Simulation summary

cadmoselite (cadmium selenide) (CdSe)
functional: DFT (PBEsol)
lowest optical phonon at the zone centre (negative if imaginary): 29.81 cm⁻¹
mean linear thermal expansion coefficient at 300 K: 3.407 10⁻⁶/K
thermal expansion coefficient across the c axis at 300 K: 3.853 10⁻⁶/K
mean Grüneisen parameter at 300 K: 0.377
heat capacity at constant pressure at 300 K: 48.18 J/(mol K)
entropy at 298.15 K: 86.56 J/(mol K)
experiment: linear thermal expansion coefficient = 3.8 10⁻⁶/K (300 K), linear thermal expansion coefficient = 4.4 10⁻⁶/K (wurtzite, in the basal plane, 300 K), heat capacity = 48.46 J/(mol K), standard entropy = 86.5 J/(mol K) (α, 298 K)

CdHgTe₂ (cadmium mercury telluride) in No. 160
functional: DFT (PBEsol)
lowest optical phonon at the zone centre (negative if imaginary): 24.44 cm⁻¹
mean linear thermal expansion coefficient at 300 K: 6.001 10⁻⁶/K
mean Grüneisen parameter at 300 K: 0.636
heat capacity at constant pressure at 300 K: 98.04 J/(mol K)
entropy at 298.15 K: 200.04 J/(mol K)